| compound | symmetry | system | method | remark | result |
|---|---|---|---|---|---|
| Cu3Sn2Sb | P4/mmm | - | TM | doubtful | average DOS within approximately ±0.2 eV of the Fermi level 0.414 states/eV per atom |
| Hg2CdSn2S5 | R3m | - | r2SCAN+rVV10 | - | average DOS within approximately ±0.2 eV of the Fermi level 0.176 states/eV per atom |
| CrMn2Ga | Fm-3m | - | SOGGA | doubtful | average DOS within approximately ±0.2 eV of the Fermi level 0.788 states/eV per atom; Fermi velocity averaged over the Fermi surface 2.206 10⁵ m/s; spin polarisation in the vicinity of the Fermi level -75.22 %; polycrystalline shear modulus in the Voigt-Reuss-Hill approximation 100.6 GPa; isotropic Young's modulus in the Voigt–Reuss–Hill (VRH) scheme 263.1 GPa; elastic stiffness constant C11 318.6 GPa |
| Al | - | (0001) thin film, around 14 angstroms thick, outermost aluminum swapped out for silver | r2SCAN | doubtful | average DOS within approximately ±0.2 eV of the Fermi level 0.464 states/eV per atom |